{"compound": "TaPd5", "space_group": "P2/m, monoclinic", "method": "vdW-DF-cx", "cell volume V [Å³]": 89.80, "number of formula units Z": 1}
{"compound": "LaPtIn3", "space_group": "I4mm", "method": "r2SCAN+rVV10", "cell volume V (Z = 2) [Å³]": 245.1}
{"compound": "Li2BaSrB6S12", "space_group": "P1, triclinic", "method": "PBE", "cell volume V [Å³]": 495.9, "number of formula units Z": 1}
{"compound": "Ta3V2Mo4", "space_group": "P-3m1", "method": "PBEsol", "cell volume V (Z = 1) [Å³]": 139.3}
{"compound": "KTiS2", "space_group": "P-3m1, trigonal", "method": "WC", "cell volume V [Å³]": 80.10, "number of formula units Z": 1}
{"compound": "LiCuS", "space_group": "Cmcm, orthorhombic", "method": "r²SCAN", "cell volume V [Å³]": 239.5, "number of formula units Z": 4}
{"compound": "Sb2AsO2", "space_group": "C2/m, monoclinic", "method": "r2SCAN+D3(BJ)", "cell volume V [Å³]": 400.0, "number of formula units Z": 4, "volume per atom [Å³]": 20.00}
{"compound": "Gd2Pd2Tl", "space_group": "P4/mbm", "method": "r²SCAN", "cell volume V [Å³]": 226.4, "number of atoms in the cell": 10}
{"compound": "Li2ThN2", "space_group": "P-3m1", "method": "r²SCAN", "cell volume V (Z = 1) [Å³]": 65.00, "volume per atom [Å³]": 13.00}
{"compound": "NiSbTe4", "space_group": "P2/m", "method": "LDA", "cell volume V [Å³]": 155.9, "number of formula units Z": 1}
{"compound": "Mg2LaNi9", "space_group": "R-3m", "method": "PET-OMat-S (machine-learned potential)", "cell volume V (hexagonal axes, 36 atoms) [Å³]": 491.2}
{"compound": "Ag2In2STe2Se", "space_group": "C2", "method": "PBEsol", "cell volume V (16 atoms) [Å³]": 464.0}
{"compound": "TiPd3Si3Ge", "space_group": "Pm, monoclinic", "method": "vdW-DF-cx", "cell volume V (Z = 1) [Å³]": 122.1, "volume per atom [Å³]": 15.26}
{"compound": "FrLi(NH2)2", "space_group": "P6222, hexagonal", "method": "r²SCAN", "cell volume V [Å³]": 301.2, "number of atoms in the cell": 24}
{"compound": "Er3NiSi3", "space_group": "C2/m", "method": "r²SCAN", "cell volume V [Å³]": 530.9, "number of formula units Z": 4}
{"compound": "Sc3Y2N5", "space_group": "R-3m, rhombohedral", "method": "PBEsol", "cell volume V (hexagonal axes) [Å³]": 372.4, "number of atoms in the cell": 30}
{"compound": "ZrSe2", "space_group": "R-3m, rhombohedral", "method": "r2SCAN+rVV10", "cell volume V (hexagonal axes) [Å³]": 468.8, "number of atoms in the cell": 18}
{"compound": "GaSc2InN4", "space_group": "P4/mmm", "method": "PBEsol", "cell volume V [Å³]": 90.06, "number of formula units Z": 1}
{"compound": "CaTiO3", "space_group": "P4mm", "method": "r2SCAN+SOC", "cell volume V [Å³]": 58.35, "number of formula units Z": 1, "volume per atom [Å³]": 11.67}
{"compound": "Mg2S3O", "space_group": "P21, monoclinic", "method": "BLYP", "cell volume V (Z = 2) [Å³]": 209.3, "volume per atom [Å³]": 17.45}
{"compound": "9R-ZnS", "space_group": "R3m", "method": "PET-MAD-S 1.6 (machine-learned potential)", "cell volume V (hexagonal axes, Z = 9) [Å³]": 352.7, "volume per atom [Å³]": 19.60}
{"compound": "Cu3Au-type Pt3Sn", "method": "CHGNet 0.3.0 (machine-learned potential)", "cell volume V [Å³]": 67.03, "number of formula units Z": 1}
{"compound": "Ti8C3ON3", "space_group": "R-3m, rhombohedral", "method": "r²SCAN", "cell volume V (hexagonal axes, Z = 3) [Å³]": 465.3}
{"compound": "Rb2Mn3ZrF12", "space_group": "R-3m, rhombohedral", "method": "PBE+U", "cell volume V (hexagonal axes) [Å³]": 1028, "number of atoms in the cell": 54}